Compound & Symmetry & Method & Result \\
\hline
YIn$_2$N$_3$ & Pnnm & r²SCAN & cell volume per atom 15.2 Å³ per atom \\
KLiFeBr$_4$ & I-4 & r2SCAN+U+rVV10 & average QTAIM charge of K 0.86 e; average QTAIM charge of Li 0.89 e; average QTAIM charge of Fe 1.21 e; average QTAIM charge of Br -0.74 e \\